Calculated properties

We ran r2SCAN+U on CsKPuBr₆ (Cc, no. 9) and found that its band centre from the valence band top (filled shells, Pu 5f) is -1.67 eV, its electrons per atom (filled shells, Br 4p) is 5.4 and its band centre from the valence band top (filled shells, Br 4p) is -1.16 eV.
We ran r2SCAN+rVV10 on TlMgTeI (P3m1, no. 156) and found that its band centre from the valence band top (filled shells, Te 5p) is -1.74 eV, its electrons per atom (filled shells, I 5p) is 5.4 and its band centre from the valence band top (filled shells, I 5p) is -2.17 eV.
When RbCu₂TaSe₄ (Ama2, no. 40) is calculated with r2SCAN+rVV10, the band centre from the valence band top (filled shells, Se 4p) is -2.94 eV.
We ran r2SCAN+rVV10 on K₂NaInSb₂ (Cmce, no. 64) and found that its band centre from the valence band top (filled shells, Sb 5s) is -8.40 eV, its electrons per atom (filled shells, Sb 5p) is 4.2 and its band centre from the valence band top (filled shells, Sb 5p) is -1.35 eV.
When CsAgB₂Br₈ (P-3, no. 147) is calculated with r2SCAN+rVV10, the band centre from the valence band top (filled shells, Br 4p) is -2.12 eV.
When Rb₂AsHCl₆ (Cm, no. 8) is calculated with r2SCAN+rVV10, the band centre from the valence band top (filled shells, H 1s) is -5.80 eV, the electrons per atom (filled shells, Cl 3p) is 5.5 and the band centre from the valence band top (filled shells, Cl 3p) is -2.09 eV.
When MnGa₂S₄ (C2/c, no. 15) is calculated with r2SCAN meta-GGA, the band centre from the valence band top (filled shells, S 3p) is -3.43 eV.
We ran r2SCAN+U+rVV10 on RbBiCo₂Cl₈ (R-3, no. 148) and found that its band centre from the valence band top (filled shells, Co 3d) is -3.02 eV, its electrons per atom (filled shells, Cl 3p) is 5.6 and its band centre from the valence band top (filled shells, Cl 3p) is -2.07 eV.
When Ba3SnTe4 (P4/mmm) is calculated with r2SCAN+rVV10, the band centre from the valence band top (filled shells, Te 5s) is -9.84 eV, the electrons per atom (filled shells, Te 5p) is 5.2 and the band centre from the valence band top (filled shells, Te 5p) is -1.41 eV.
We ran r2SCAN+rVV10 on RbLiUS₃ (Cmcm, no. 63) and found that its band centre from the valence band top (filled shells, S 3p) is -2.68 eV.
We ran r2SCAN+rVV10 on Cs6GaBi3 (P21/m) and found that its band centre from the valence band top (filled shells, Bi 6s) is -9.73 eV, its electrons per atom (filled shells, Bi 6p) is 4.3 and its band centre from the valence band top (filled shells, Bi 6p) is -0.87 eV.
We ran r2SCAN+rVV10 on Fr₂AgAsS₄ (P-1, no. 2) and found that its band centre from the valence band top (filled shells, S 3p) is -2.00 eV.
When Cu₂HfTe₃ (P2₁/m, no. 11) is calculated with r2SCAN+rVV10, the band centre from the valence band top (filled shells, Te 5p) is -3.43 eV.
When Ba₂Ce₃S₈ (C2/m, no. 12) is calculated with r2SCAN+rVV10, the band centre from the valence band top (filled shells, S 3p) is -1.19 eV.
When Cu₆TaNbSe₈ (F-43m, no. 216) is calculated with r2SCAN meta-GGA, the band centre from the valence band top (filled shells, Se 4p) is -3.26 eV.
When RbLiAc₂S₄ (Cmcm, no. 63) is calculated with r2SCAN+rVV10, the band centre from the valence band top (filled shells, S 3p) is -1.05 eV.